Calculated properties

crystal  symmetry  theory  crystallographic density Dx [g/cm^3]  energy relative to competing phases [meV atom⁻¹]  atomisation energy per atom [eV/atom]  DOS at the Fermi level [per eV per atom]
orthorhombic TlRh₂O₄  Pmmn  r²SCAN  7.57  -1  4.37  0.43
trigonal Y₃N₂S  P3̄m1  r²SCAN  5.42  -1  6.21  0.18